Simulation summary

4H-silicon carbide, aluminum dopant on a silicon site; r²SCAN, against HSE06's band edges; defect's deepest level, from the nearer band edge 0.24 eV; Al's acceptor level above the valence-band top 0.24 eV